{"formula": "amorphous Ti91Al9 oxide", "xc": "r2SCAN+rVV10", "remark": "a learned potential made the glass", "optical relative permittivity ε_opt": 5.54, "ε(0)": 30.6}
{"formula": "BiSiTe3", "sg": "P-31m, trigonal", "case": "neutral V_Te center, Te-rich", "xc": "r2SCAN+rVV10", "energy of formation [eV]": 1.9}
{"formula": "Pd3Sn2Ge", "sg": "P2_1/m, monoclinic", "xc": "r2SCAN meta-GGA", "cell volume per atom [Å3/atom]": 18}
{"formula": "Cd2PAt", "sg": "I-42d, tetragonal", "xc": "r2SCAN meta-GGA", "remark": "doubtful", "mean clamped-ion dielectric constant": 7.073, "mean long-wavelength refractive index": 2.659}